Computed values

We ran r²SCAN on orthorhombic GaSrZn (No. 44) and found that its energy above hull is 0.0 meV/atom, its cohesive energy is 2.46 eV/atom, its states at Fermi level is 0.40 per eV per atom, its unenhanced Sommerfeld coefficient is 2.85 mJ/(mol K²) and its density is 5.24 g/cm³.
We ran r²SCAN on hexagonal Al3RuY2 (No. 194) and found that its energy above hull is 0.0 meV/atom, its cohesive energy is 4.89 eV/atom, its states at Fermi level is 0.46 per eV per atom, its unenhanced Sommerfeld coefficient is 6.54 mJ/(mol K²) and its density is 5.19 g/cm³.
We ran r²SCAN on tetragonal AsGe4Th5 (No. 87) and found that its energy above hull is 0.0 meV/atom, its cohesive energy is 5.88 eV/atom, its states at Fermi level is 0.32 per eV per atom, its unenhanced Sommerfeld coefficient is 7.6 mJ/(mol K²), its density is 9.01 g/cm³ and its formation energy with spin-orbit coupling is -1.079 eV/atom.
When tetragonal In3Mg4 (No. 139) is calculated with r²SCAN, the energy above hull is 64 meV/atom, the cohesive energy is 2.07 eV/atom, the states at Fermi level is 0.36 per eV per atom, the unenhanced Sommerfeld coefficient is 5.88 mJ/(mol K²) and the density is 4.48 g/cm³.
When monoclinic Ag2Cl8InSn (No. 10) is calculated with r²SCAN+rVV10, the energy above hull is 68 meV/atom, the cohesive energy is 2.97 eV/atom, the states at Fermi level is 0.27 per eV per atom, the unenhanced Sommerfeld coefficient is 7.7 mJ/(mol K²), the density is 4.05 g/cm³ and the formation energy with spin-orbit coupling is -1.049 eV/atom.
We ran r²SCAN on tetragonal NiVZn (No. 107) and found that its energy above hull is 59 meV/atom, its cohesive energy is 3.75 eV/atom, its states at Fermi level is 0.73 per eV per atom, its unenhanced Sommerfeld coefficient is 5.16 mJ/(mol K²) and its density is 7.85 g/cm³.
We ran r²SCAN on orthorhombic ordered HfGa0.5Al2.5 (No. 55) and found that its energy above hull is 45 meV/atom, its cohesive energy is 4.59 eV/atom, its states at Fermi level is 0.40 per eV per atom, its unenhanced Sommerfeld coefficient is 3.80 mJ/(mol K²), its density is 6.98 g/cm³ and its formation energy with spin-orbit coupling is -0.399 eV/atom.
When TaSe3 (P21/m) is calculated with r²SCAN+rVV10, the energy above hull is 40 meV/atom, the cohesive energy is 4.83 eV/atom, the states at Fermi level is 0.24 per eV per atom, the unenhanced Sommerfeld coefficient is 2.24 mJ/(mol K²), the density is 8.13 g/cm³ and the formation energy with spin-orbit coupling is -0.718 eV/atom.